{"compound": "Ta2Ti3Mn", "space_group": "R-3m", "method": "r²SCAN", "unit-cell volume (hexagonal axes) [Å³]": 287.5, "number of atoms in the cell": 18}
{"compound": "RuTiV2", "space_group": "F-43m", "method": "PBEsol", "unit-cell volume (16 atoms) [Å³]": 216.3}
{"compound": "Li2Mo2N4Zn", "space_group": "R-3m", "method": "r²SCAN", "unit-cell volume (hexagonal axes, 27 atoms) [Å³]": 267.8, "volume per atom [Å³]": 9.920}
{"compound": "Ir2SSe5Zr", "space_group": "Cm", "method": "r2SCAN+rVV10", "unit-cell volume [Å³]": 385.5, "number of atoms in the cell": 18}
{"compound": "Ba8Zr7WO24", "space_group": "Pm-3m", "method": "r2SCAN0", "unit-cell volume [Å³]": 579.2, "number of atoms in the cell": 40}
{"compound": "cubic double perovskite Ba2BiO6Sb", "method": "r²SCAN", "unit-cell volume [Å³]": 631.8, "number of formula units Z": 4}
{"compound": "C14H10O5", "space_group": "P-1", "method": "r2SCAN+rVV10", "unit-cell volume (Z = 2) [Å³]": 538.8}
{"compound": "Li2S3Sn2", "space_group": "C2/m", "method": "r²SCAN", "unit-cell volume (14 atoms) [Å³]": 307.0}
{"compound": "BiSb3V6", "space_group": "R3m", "method": "PET-MAD-S 1.6 (machine-learned potential)", "unit-cell volume (hexagonal axes) [Å³]": 541.2, "number of formula units Z": 3}
{"compound": "AsBiGaIn", "space_group": "R3m", "method": "PW91", "unit-cell volume (hexagonal axes) [Å³]": 381.0, "number of formula units Z": 3, "volume per atom [Å³]": 31.75}
{"compound": "GeTe3", "space_group": "Pmm2", "method": "r2SCAN+rVV10", "unit-cell volume [Å³]": 120.2, "number of atoms in the cell": 4}
{"compound": "GaTe3Y4", "space_group": "P2/c", "method": "PBEsol", "unit-cell volume (Z = 2) [Å³]": 440.8}
{"compound": "Cu4Ni", "space_group": "I4/m", "method": "r2SCAN+rVV10", "unit-cell volume [Å³]": 110.5, "number of atoms in the cell": 10}
{"compound": "Ni3PtSi8", "space_group": "R-3m", "method": "PBE", "unit-cell volume (hexagonal axes, 36 atoms) [Å³]": 512.5}
{"compound": "Pd2TaZn", "space_group": "P4/mmm", "method": "r²SCAN", "unit-cell volume [Å³]": 59.92, "number of atoms in the cell": 4}
{"compound": "Ag2NaInBr4", "space_group": "P2/m", "method": "PBEsol", "unit-cell volume [Å³]": 210.7, "number of atoms in the cell": 8}
{"compound": "LiGdHfO4", "space_group": "P21/m", "method": "r²SCAN", "unit-cell volume (14 atoms) [Å³]": 182.8}
{"compound": "Al2NbRu4Ti", "space_group": "Pmm2", "method": "PBEsol", "unit-cell volume (Z = 1) [Å³]": 114.9}
{"compound": "BaYNiO4", "space_group": "Pnma", "method": "r2SCAN+U", "unit-cell volume (Z = 4) [Å³]": 366.0}
{"compound": "GeSn", "space_group": "P63mc", "method": "LDA", "unit-cell volume [Å³]": 111.0, "number of atoms in the cell": 4}
{"compound": "B2GaInN4", "space_group": "P3m1", "method": "vdW-DF", "unit-cell volume (8 atoms) [Å³]": 80.74}
{"compound": "Ca3Cu2", "space_group": "Immm", "method": "r²SCAN", "unit-cell volume [Å³]": 273.3, "number of atoms in the cell": 10}
{"compound": "RuZn3", "space_group": "I4/mmm", "method": "r²SCAN", "unit-cell volume [Å³]": 216.2, "number of atoms in the cell": 16}
{"compound": "ZrP2S6", "space_group": "P42/m", "method": "r2SCAN+rVV10", "unit-cell volume [Å³]": 426.8, "number of atoms in the cell": 18, "volume per atom [Å³]": 23.71}
{"compound": "Al6AsSb5", "space_group": "C2", "method": "HSE06", "unit-cell volume (24 atoms) [Å³]": 676.3}
{"compound": "Ti2VW", "space_group": "Fm-3m", "method": "HSE06", "unit-cell volume (16 atoms) [Å³]": 253.7, "volume per atom [Å³]": 15.86}
{"compound": "F7KSc2", "space_group": "Cmmm", "method": "HSE06", "unit-cell volume (Z = 2) [Å³]": 282.8}
{"compound": "MgCd3Se4", "space_group": "P-4m2", "method": "PBEsol", "unit-cell volume (8 atoms) [Å³]": 220.5}
{"compound": "Au2GaMg", "space_group": "Fm-3m", "method": "LDA", "unit-cell volume (16 atoms) [Å³]": 260.6}
{"compound": "GaO3V", "space_group": "R-3", "method": "HSE06", "unit-cell volume (hexagonal axes, Z = 6) [Å³]": 296.5}
{"compound": "CCuNO", "space_group": "Cm", "method": "r2SCAN+rVV10", "unit-cell volume [Å³]": 399.5, "number of atoms in the cell": 32}
{"compound": "BrClK2", "space_group": "R-3m", "method": "MACE-MPA-0 (machine-learned potential)", "unit-cell volume (hexagonal axes, 12 atoms) [Å³]": 420.9}